Simulation summary

Formula	Symmetry	Functional	Unit-cell volume (7 atoms) [Å³]
tetragonal ZnBa2Te2F2	P-4m2, No. 115	SevenNet-0 (machine-learned potential)	192.8